Calculated properties

Within HSE06 hybrid DFT, NaCl-type gallium(II) telluride(001) surface (17.4 Å slab) is found to have a D(E) averaged from about 0.2 eV below to about 0.2 eV above E_F of 0.312 states/eV per atom.
Within GGA-PBEsol, FeCr2SnO6 (R3) is found to have a D(E) averaged from about 0.2 eV below to about 0.2 eV above E_F of 0.500 states/eV per atom, a spin polarization P close to the Fermi level of 98.68 % and a largest on-site spin moment of 3.394 Bohr magnetons.
Within MN15-L, FeAgO4 (I-4) is found to have a D(E) averaged from about 0.2 eV below to about 0.2 eV above E_F of 0.406 states/eV per atom, a spin polarization P close to the Fermi level of 52.82 % and a largest on-site spin moment of 1.511 Bohr magnetons.
Within r²SCAN+rVV10, MgZr2Mo (P4/mmm) (+2.25% uniaxial strain along [001]) is found to have a D(E) averaged from about 0.2 eV below to about 0.2 eV above E_F of 0.916 states/eV per atom, a mean carrier speed at the Fermi energy of 3.215 10⁵ m/s, an elastic strain energy of 1.571 meV per atom and a uniaxial tensile stress (negative in compression) of 1.088 GPa.
CaNiSiGe2 (I4mm) (keeping the CaPtSiGe2 lattice) was studied in MS2, where its D(E) averaged from about 0.2 eV below to about 0.2 eV above E_F equals 0.376 states/eV per atom.
Within r²SCAN+rVV10, MnRu4Ga3 (R-3m) (remark: not the ground state) is found to have a D(E) averaged from about 0.2 eV below to about 0.2 eV above E_F of 0.674 states/eV per atom, a spin polarization P close to the Fermi level of 42.28 % and a largest on-site spin moment of 3.172 Bohr magnetons.
Within GGA-PBEsol, Mo3TiC2Ge2 (P3m1) (remark: doubtful) is found to have a D(E) averaged from about 0.2 eV below to about 0.2 eV above E_F of 0.454 states/eV per atom.
Within r2SCAN meta-GGA, SrGaB2O6 (R-3) (-1% equibiaxial strain in (0001)) is found to have a D(E) averaged from about 0.2 eV below to about 0.2 eV above E_F of 0.684 states/eV per atom, an elastic strain energy of 1.277 meV per atom and an average in-plane stress (tensile positive) of -2.029 GPa.
Within r²SCAN+rVV10, the (100) surface of MgInAl (P4/nmm) (7.7 Å film) (remark: doubtful) is found to have a D(E) averaged from about 0.2 eV below to about 0.2 eV above E_F of 0.489 states/eV per atom.
TaNi6Cd (P4/mmm) (-2% equibiaxial strain in (001)) was studied in GGA-PBEsol, where its D(E) averaged from about 0.2 eV below to about 0.2 eV above E_F equals 0.778 states/eV per atom, its elastic strain energy equals 8.492 meV per atom and its average in-plane stress (tensile positive) equals -5.638 GPa.
Within r²SCAN+rVV10, Au5Sn (R32) (at p = 20 GPa) is found to have a D(E) averaged from about 0.2 eV below to about 0.2 eV above E_F of 0.233 states/eV per atom.
Within DFT-LDA, PdCd (Pm-3m) is found to have a D(E) averaged from about 0.2 eV below to about 0.2 eV above E_F of 0.393 states/eV per atom, a single-crystal elastic constant C11 of 145.1 GPa, a single-crystal elastic constant C12 of 158.2 GPa and a single-crystal elastic constant C44 of 85.32 GPa.